Calculated properties

At the r2SCAN+D3(BJ) level, Nb$_2$PdS$_6$ in C2/m shows a lattice constant a of 11.81 Å, a lattice constant b of 3.274 Å and a lattice constant c of 9.940 Å. At the r2SCAN+rVV10 level, CdRb$_2$Se$_4$Zn$_2$ in C2/m shows a volume of 26.7 Å³/atom. According to DFT (r2SCAN), CoPd$_6$PtSi$_4$ in P-62m (remark: the magnetic order is undecided) has a largest atomic moment of 1.65 μB, a magnetisation of 0.03 T, a size of the spin polarisation at Fermi level of 3 % and a lead of parallel spins over the best other order of -7 meV per magnetic atom. According to r2SCAN+rVV10, Bi$_3$Pt$_4$SbSr$_2$ in P-4m2 has a colour CIELAB (L*) of 76, a colour CIELAB (a*) of 0.00, a colour CIELAB (b*) of 12 and a colour CIELAB (C*) of 12. According to hybrid DFT (HSE06), Cu$_2$Zn(PO$_4$)(OH)$_3$·2H$_2$O in P2$_1$/c has a sizes of the largest moments within atomic spheres (Cu) of 0.78 μB. According to DFT (r2SCAN), Ca$_7$Ge$_3$N$_2$ in C2/m (temperature: 300) has a share of the heat-carrying phonons' scattering that is by four-phonon collisions at 300 K by the Boltzmann equation in r2SCAN of 9.7 % and a free path beyond which half of the heat is carried at 300 K by the Boltzmann equation in r2SCAN of 6.4 nm. At the hybrid DFT (HSE06) level, LiO$_6$TaTe in R3 shows a computed band gap of 4.30 eV. At the DFT (r2SCAN) level, a (100)-oriented slab of CaCo$_2$P$_2$ (thickness ≈ 8 Å, indices referred to the ordered cell, Mg substituted for the outermost Ca) shows a work function of 4.43 eV.